According to r2SCAN meta-GGA, NiNaRbAs2 (Cmcm) has a mean electron mass of 0.36 m_e.

At the r2SCAN meta-GGA level, ZnMgO2 (C2/m) (+3% biaxial strain in the (001) plane) shows a mean electron mass of 0.28 m_e.

At the r²SCAN+rVV10 level, TiBa4P4 (P4_2/nmc) shows a mean electron mass of 0.70 m_e.

According to r2SCAN meta-GGA, ScBiS3 (P2_1/m) has a mean electron mass of 1.05 m_e.